| Crystal | Symmetry | Method | Remark | Result |
|---|---|---|---|---|
| lanthanum tin oxide (La₃SnO₆) | R3̄, no. 148 | r2SCAN | has imaginary modes | largest imaginary phonon frequency -119 cm^-1; maximum phonon frequency 584 cm^-1 |
| Sr₂CoSbO₆ | C2/m, no. 12 | r²SCAN+U | has imaginary modes | largest imaginary phonon frequency -35 cm^-1; maximum phonon frequency 762 cm^-1 |
| NH₄MnPO₄·H₂O | Pmn2₁, no. 31 | r²SCAN+U+rVV10 | has imaginary modes | largest imaginary phonon frequency -93 cm^-1; maximum phonon frequency 3595 cm^-1; highest Γ-point LO phonon wavenumber 3595 cm^-1 |
| RbK2PdF5 | P4/mbm | r2SCAN | has imaginary modes | largest imaginary phonon frequency -17 cm^-1; maximum phonon frequency 583 cm^-1; highest Γ-point LO phonon wavenumber 583 cm^-1 |
| Mg₃B₇O₁₃S | I4̄c2, no. 120 | r2SCAN | has imaginary modes | largest imaginary phonon frequency -98 cm^-1; maximum phonon frequency 1288 cm^-1; highest Γ-point LO phonon wavenumber 1265 cm^-1 |
| lanthanum molybdenum oxide (La₂MoO₆) | I4̄2m, no. 121 | r2SCAN | has imaginary modes | largest imaginary phonon frequency -93 cm^-1; maximum phonon frequency 967 cm^-1; highest Γ-point LO phonon wavenumber 967 cm^-1 |
| bismuth iridium fluoride (BiIrF₈) | P2₁/m, no. 11 | r²SCAN+rVV10 | has imaginary modes | largest imaginary phonon frequency -19 cm^-1; maximum phonon frequency 695 cm^-1; highest Γ-point LO phonon wavenumber 692 cm^-1 |
| Cu3Sn4O12 | Im-3 | r2SCAN | has imaginary modes | largest imaginary phonon frequency -80 cm^-1 |